First-principles data

LaCu3Ge2 (space group P63/mmc, #194) | PBEsol | unit cell volume 201.5 Å³ | number of formula units Z 2
CrAlS3 (space group Cmc21, #36) | rVV10 | unit cell volume (20 atoms) 393.2 Å³ | volume per atom 19.66 Å³
Ba2RuCuN (space group P4/mmm, #123) | vdW-DF-cx | unit cell volume (Z = 1) 120.7 Å³
C14H4Cl2N2O6 (space group P21/c, #14) | r2SCAN+rVV10 | unit cell volume (Z = 2) 643.4 Å³
Sr2ZrTiO6 (space group I4/m) | WC | unit cell volume 254.8 Å³ | number of formula units Z 2
PuAl3 (space group Pm-3m, #221) | HISS (remark: not the ground state) | unit cell volume 76.33 Å³ | number of atoms in the cell 4
Li2GaAl3 (space group Pmmm) | PBE+D3(BJ) | unit cell volume 100.6 Å³ | number of atoms in the cell 6 | volume per atom 16.77 Å³
Ba2AsPS6 (space group R3, #146) | MACE-MPA-0+D3(BJ) (machine-learned potential) (remark: doubtful) | unit cell volume (hexagonal axes) 794.7 Å³ | number of atoms in the cell 30
Sr3Mg2Ag2As4 (space group P-3m1, #164) | r2SCAN+rVV10 | unit cell volume (11 atoms) 272.5 Å³ | volume per atom 24.78 Å³
A15 W | r2SCAN+SOC | unit cell volume (8 atoms) 129.2 Å³
ZnMnCr4S8 (space group F-43m) | r2SCAN | unit cell volume 1014 Å³ | number of atoms in the cell 56 | volume per atom 18.10 Å³
Ir3Si5 (space group P-4n2, #118) | PBEsol | unit cell volume (Z = 4) 454.7 Å³
w-BAs | PBE | unit cell volume 56.03 Å³ | number of atoms in the cell 4
Ag2CuSn (space group Fm-3m, #225) | r2SCAN+rVV10 | unit cell volume 275.3 Å³ | number of atoms in the cell 16
Mg2Cd8S6Te3Se (space group Pm, #6) | PET-OMAD-S (machine-learned potential) | unit cell volume 548.5 Å³ | number of atoms in the cell 20 | volume per atom 27.43 Å³
CaMgAg (space group Pnma, #62) | r2SCAN | unit cell volume (12 atoms) 297.7 Å³
Nb6V5Ni (space group Immm, #71) | HISS | unit cell volume 368.2 Å³ | number of formula units Z 2
TiAu4 (space group I4/m) | r2SCAN | unit cell volume 169.5 Å³ | number of atoms in the cell 10
Sc2TeS (space group R3m) | PET-OMat-S (machine-learned potential) | unit cell volume (hexagonal axes) 255.5 Å³ | number of formula units Z 3
SrNi3 (space group R-3m) | r2SCAN | unit cell volume (hexagonal axes) 554.0 Å³ | number of atoms in the cell 36 | volume per atom 15.39 Å³
KGe (space group Cmcm) | r2SCAN | unit cell volume (8 atoms) 264.5 Å³ | volume per atom 33.06 Å³
PbZrSe3 (space group Pm-3m) | HSE06 | unit cell volume 140.2 Å³ | number of formula units Z 1
MoO3 (space group Pna21, #33) | r2SCAN | unit cell volume (Z = 4) 217.1 Å³
Ge4Te3Se (space group Pm, #6) | r2SCAN+rVV10 | unit cell volume 217.7 Å³ | number of formula units Z 1